formula; space group; method; remark; result
tetragonal Au1 Co4 Ni1; P4/mmm, no. 123; HSE; another spin order may be lower; magnetic moment 8.77 μB/formula unit
monoclinic Co1 Fe4 Mn2; C2, no. 5; GGA-PBEsol; "doubtful: it relaxed to a cell whose proportions differ from the given one's by over 8%; another spin order may be lower"; net moment 0.51 μB/formula unit
Fe2Ni; P-3m1; r²SCAN; -; total magnetic moment 6.40 μB/formula unit
monoclinic Co2 Ni3 Pd2; Cm, no. 8; HISS; another spin order may be lower; magnetic moment per formula unit 7.51 μB
orthorhombic Co1 Mn1 Sc1; Amm2, no. 38; GGA-PBE; "doubtful; another spin order may be lower"; magnetic moment per formula unit 0.78 μB
trigonal Cl1 Ga1 Mg1 S2; P321, no. 150; r2SCAN+rVV10; -; total magnetic moment 0.00 μB per formula unit
CsIn5(TeO3)4I4Br4; P1; r²SCAN; -; magnetic moment per formula unit 0.00 μB
cubic Co4 In1 Lu1; F-43m, no. 216; r²SCAN; -; total magnetic moment 6.43 μB/formula unit